| Compound | Symmetry | Method | Heat of formation [eV atom⁻¹] |
|---|---|---|---|
| La2MgHfO6 | P21/c | r2SCAN | -3.63 |